Ba3Sr3Cr5O15 (P1, No. 1) by r²SCAN => theoretical band gap on the k-point mesh, which may exceed the true gap (0 if below 0.1 eV) 0.11 eV